Formula	Symmetry	Case	Theory	Remark	Result
trigonal HfZr3C2Se2	P3m1	-	r2SCAN	metallic, and in good metals electrons carry most of the heat	ratio of bulk to shear moduli (K/G) 1.43; longitudinal wave velocity 6.22 km/s; transverse speed of sound 3.74 km/s; mean sound velocity vm 4.14 km/s; θD 485 K; κ_min 1.2 W/(m K)
trigonal MnBi2	P-3m1	(10-13) face	r²SCAN+rVV10	-	workfunction 4.07 eV
orthorhombic LaAgMgSe3	Pnma	-	r²SCAN+rVV10	-	mass density 5.84 g/cc; energy above the convex hull of competing phases 97 meV atom⁻¹; E_coh per atom 4.30 eV atom⁻¹
tetragonal Pd15Cu4In	P4/mmm	-	r2SCAN	-	Pd 4d partial density of states at the Fermi level per eV per Pd atom 1.15; Cu 3d partial density of states at the Fermi level per eV per Cu atom 0.15; In 5s partial density of states at the Fermi level per eV per In atom 0.14; In 5p partial density of states at the Fermi level per eV per In atom 0.19
orthorhombic CaAu5Ge2	Immm	-	r2SCAN	-	N(EF) 0.29 per eV per atom
orthorhombic Ca2MgPd2	Immm	(100) face, 4.3 Å thick film	PBEsol	-	D(E) averaged from about 0.2 eV below to about 0.2 eV above EF 0.438 states/eV per atom
monoclinic TeSe5	C2	F on the Se site (F_Se), 4c position, (x, y, z) = (0.11, 0.62, 0.82), growth chemical potentials minimizing the defect's E_form	r²SCAN+rVV10 with HSE06 band edges	-	defect formation energy of the +1 charge state for EF at the valence band edge 0.95 eV; defect formation energy of the 0 charge state for EF at the valence band edge 1.27 eV; defect formation energy of the -1 charge state for EF at the valence band edge 2.08 eV
monoclinic HgBe7Te8	C2	H interstitial (H_i)	the study of a defect (r²SCAN, against HSE06's band edges)	-	defect formation energy (DFE) with EF at the center of the band gap, under defect-favoring growth conditions 1.68 eV
NiAl2GeO6	R3	at 600 K	r²SCAN+U	-	lattice thermal conductivity (κl) along [100] 8.5 W/(m K); lattice thermal conductivity along the b axis 8.5 W/(m K); lattice thermal conductivity along the c axis 9.2 W/(m K)
tetragonal CsAgO	I4/mmm	interstitial Cs (Cs_i), in the growth limit that most favours this defect	r²SCAN+rVV10 with HSE06 band edges	-	defect formation energy of the 0 charge state for EF at the valence band edge 2.40 eV
tetragonal Mn2FeGe	P4/mmm	-	MACE-MPA-0 (machine-learned potential)	-	bulk elastic modulus 121 GPa
Zn2SeTe	R-3m	-	PET-MAD-S 1.6 (machine-learned potential)	-	Hill shear modulus 34.06 GPa; aggregate Young's modulus Y (VRH) 87.56 GPa; C11 112.2 GPa; C12 47.29 GPa; C13 44.27 GPa; C33 116.6 GPa